Calculated properties

NaH(100) grown on Ge(111)
functional: r2SCAN+rVV10
separation work: 0.875 J/m^2
shortest distance across the interface: 1.61 angstrom
interfacial dipole shift: -2.03 eV

PaCs₂I₂Cl₄ [#139]
functional: r2SCAN+rVV10
V/N: 37.9 A^3/atom